According to r²SCAN, YCu3Si2 (C2/m) has a nearest-neighbour Si–Si distance of 2.30 angstrom, a shortest Cu–Si bond length of 2.33 angstrom and a shortest Y–Si bond length of 2.95 angstrom. According to r²SCAN, Sr3Mg5Zn6 (No. 71) has a nearest-neighbour Zn–Zn distance of 2.64 angstrom, a shortest Mg–Zn bond length of 2.73 angstrom, a shortest Sr–Zn bond length of 3.38 angstrom and a shortest Sr–Mg bond length of 3.39 angstrom. At the r²SCAN level, YbRhO3 (No. 63) shows a shortest Rh–O bond length of 2.00 angstrom and a shortest Yb–O bond length of 2.20 angstrom. At the r2SCAN+rVV10 level, Tl2AsHS4 (No. 1) shows a shortest H–S bond length of 1.36 angstrom, a shortest As–S bond length of 2.15 angstrom and a shortest Tl–S bond length of 2.98 angstrom. According to r²SCAN, La2Rh3 (Fdd2) has a nearest-neighbour Rh–Rh distance of 2.60 angstrom and a shortest La–Rh bond length of 2.90 angstrom. According to r²SCAN, Pd6AuZn (No. 123) has a nearest-neighbour Pd–Pd distance of 2.71 angstrom, a shortest Pd–Zn bond length of 2.71 angstrom and a shortest Pd–Au bond length of 2.79 angstrom. At the r²SCAN level, Dy2Co2Al (No. 71) shows a nearest-neighbour Co–Co distance of 2.27 angstrom, a shortest Co–Al bond length of 2.56 angstrom and a shortest Dy–Co bond length of 2.92 angstrom. At the r2SCAN+rVV10 level, NaRhBr4 (No. 12) shows a shortest Rh–Br bond length of 2.51 angstrom and a shortest Na–Br bond length of 2.87 angstrom. At the r²SCAN level, Nb3Mn2Ga3 (No. 71) shows a shortest Mn–Ga bond length of 2.70 angstrom, a shortest Nb–Ga bond length of 2.78 angstrom and a shortest Nb–Mn bond length of 2.78 angstrom. At the r²SCAN level, BaCa2Si6 (No. 71) shows a nearest-neighbour Si–Si distance of 2.30 angstrom, a shortest Ca–Si bond length of 2.82 angstrom and a shortest Ba–Si bond length of 3.69 angstrom. According to r²SCAN, Sc12Co6Zn (No. 204) has a nearest-neighbour Co–Co distance of 2.15 angstrom, a shortest Sc–Co bond length of 2.48 angstrom and a shortest Sc–Zn bond length of 3.15 angstrom. At the r2SCAN+rVV10 level, KCuSe3 (No. 15) shows a shortest Cu–Se bond length of 2.44 angstrom, a nearest-neighbour Se–Se distance of 2.52 angstrom and a shortest K–Se bond length of 3.26 angstrom. At the r²SCAN level, CaLaMgZn (F-43m) shows a shortest Ca–Mg bond length of 3.32 angstrom, a shortest Ca–Zn bond length of 3.32 angstrom and a shortest La–Mg bond length of 3.32 angstrom. According to r²SCAN, Ti5B2Bi (I4/mcm) has a nearest-neighbour B–B distance of 1.96 angstrom, a shortest Ti–B bond length of 2.34 angstrom and a shortest Ti–Bi bond length of 2.83 angstrom. At the r²SCAN level, Ca2YSbO6 (No. 148) shows a shortest Sb–O bond length of 1.99 angstrom, a shortest Y–O bond length of 2.24 angstrom and a shortest Ca–O bond length of 2.33 angstrom. According to r2SCAN+rVV10, C18H14ClNO2 (P21) has a shortest C–H bond length of 1.08 angstrom, a shortest C–N bond length of 1.16 angstrom, a shortest C–O bond length of 1.23 angstrom, a nearest-neighbour C–C distance of 1.37 angstrom and a shortest C–Cl bond length of 1.74 angstrom. According to r²SCAN, SrRuO3 (No. 15) has a shortest Ru–O bond length of 1.90 angstrom and a shortest Sr–O bond length of 2.37 angstrom. According to r2SCAN+U, NiAuO2 (No. 166) has a shortest Ni–O bond length of 1.99 angstrom and a shortest Au–O bond length of 2.00 angstrom. At the r²SCAN level, Ta5VSn2 (P-4m2) shows a shortest Ta–V bond length of 2.62 angstrom, a nearest-neighbour Ta–Ta distance of 2.63 angstrom and a shortest V–Sn bond length of 2.92 angstrom. According to r2SCAN+rVV10, PbPtO4 (No. 12) has a shortest Pt–O bond length of 1.99 angstrom and a shortest Pb–O bond length of 2.22 angstrom. At the r²SCAN level, rhombohedral Ni3Se2 shows a shortest Ni–Se bond length of 2.36 angstrom. According to r2SCAN+U, Cu3CdFe4O12 (No. 204) has a shortest Cu–O bond length of 1.85 angstrom, a shortest Fe–O bond length of 1.98 angstrom and a shortest Cd–O bond length of 2.62 angstrom. At the r²SCAN level, Ni7SnP2 (No. 139) shows a shortest Ni–P bond length of 2.21 angstrom and a shortest Ni–Sn bond length of 2.60 angstrom. At the r²SCAN level, CsCOF3 (No. 14) shows a shortest C–O bond length of 1.22 angstrom, a shortest C–F bond length of 1.40 angstrom and a shortest Cs–O bond length of 3.06 angstrom. According to r²SCAN, Zn3BeSe4 (No. 215) has a shortest Be–Se bond length of 2.27 angstrom and a shortest Zn–Se bond length of 2.44 angstrom. According to r²SCAN, RhPtGe2 (No. 26) has a shortest Rh–Ge bond length of 2.45 angstrom and a shortest Pt–Ge bond length of 2.48 angstrom. According to r²SCAN, SrPd6In6 (Immm) has a shortest Pd–In bond length of 2.77 angstrom, a nearest-neighbour In–In distance of 2.91 angstrom and a shortest Sr–In bond length of 3.13 angstrom. At the r²SCAN level, Ti4GaAl5 (No. 83) shows a shortest Ti–Ga bond length of 2.66 angstrom and a nearest-neighbour Al–Al distance of 2.68 angstrom. According to r2SCAN+U, YMn7O12 (No. 204) has a shortest Mn–O bond length of 1.94 angstrom and a shortest Y–O bond length of 2.61 angstrom. At the r²SCAN level, Y3InN (No. 221) shows a shortest Y–N bond length of 2.40 angstrom and a shortest Y–In bond length of 3.40 angstrom. According to r²SCAN, HfSiSe (P4/nmm) has a nearest-neighbour Si–Si distance of 2.50 angstrom and a shortest Hf–Se bond length of 2.74 angstrom. According to r²SCAN, Y2NiPd3Al4 (P-4m2) has a shortest Ni–Al bond length of 2.43 angstrom, a shortest Pd–Al bond length of 2.43 angstrom and a shortest Y–Ni bond length of 3.21 angstrom.